γ′-TaCo3; LAK; cell volume V 48.89 Å³; number of atoms in the cell 4
Cu2CdSnS2Te2 (No. 42); LDA; volume of the conventional unit cell (32 atoms) 779.0 Å³; volume per atom 24.35 Å³